1. LiRu2ZnP2 (P4mm): r2SCAN calculated density 6.36 g cm⁻³, decomposition energy ΔEd (compound minus competing phases) 32 meV atom⁻¹, atomization energy per atom 4.34 eV/atom, DOS at EF 0.23 per eV per atom
2. B6 Be1 Cr2 (P6/mmm), spin polarization neglected: r2SCAN calculated density 4.53 g cm⁻³, atomization energy per atom 5.45 eV/atom, DOS at EF 0.443 per eV per atom
3. Pd2PtCu (Imma): r2SCAN calculated density 13.73 g cm⁻³, decomposition energy ΔEd (compound minus competing phases) 22 meV atom⁻¹, atomization energy per atom 4.52 eV/atom, DOS at EF 0.82 per eV per atom
4. Ag1 Cs2 Sb1 (Cmcm): PBE calculated density 4.69 g cm⁻³, atomization energy per atom 2.06 eV/atom
5. N2 Ta1 Ti1 (P6₃/mmc), spin polarization neglected: r2SCAN calculated density 10.35 g cm⁻³, atomization energy per atom 7.03 eV/atom, DOS at EF 0.47 per eV per atom
6. As7 Cs1 K2 (Cc): r2SCAN calculated density 3.56 g cm⁻³
7. Cr2 O6 U1 (P3̄1m): r2SCAN+U calculated density 7.25 g cm⁻³, decomposition energy ΔEd (compound minus competing phases) -19 meV atom⁻¹ [experimental value: Cr2 O6 U1 (phase not stated): density = 7.31 g/cm³ (calculated from X-ray cell, powder X-ray diffraction)]
8. beryllium titanate (BeTiO₃) (Pmc2₁): r2SCAN calculated density 3.07 g cm⁻³, decomposition energy ΔEd (compound minus competing phases) 100 meV atom⁻¹, atomization energy per atom 6.49 eV/atom
9. TlSe (Pm-3m): r2SCAN calculated density 9.13 g cm⁻³, decomposition energy ΔEd (compound minus competing phases) 248 meV atom⁻¹, atomization energy per atom 2.43 eV/atom, DOS at EF 0.96 per eV per atom [experimental value: TlSe (tetragonal, I4/mcm): density = 8.2 g/cm³]
10. B3 Ga1 P4 (P4̄3m): PBEsol calculated density 3.476 g cm⁻³, mean nearest-neighbor separation 2.041 Å, lattice parameter a 4.762 Å, mean interatomic distance between boron and its 4 nearest neighbouring atoms 2.017 Å, mean interatomic distance between gallium and its 4 nearest neighbouring atoms 2.211 Å
11. Lu1 Ru1 (Pm3̄m): LDA calculated density 13.37 g cm⁻³, DOS at EF 0.96 per eV per atom
12. CoO(OH) (R3m): r2SCAN+rVV10 calculated density 5.02 g cm⁻³, atomization energy per atom 4.55 eV/atom [experimental value: CoO(OH) (R-3m): density = 4.72 g/cm³]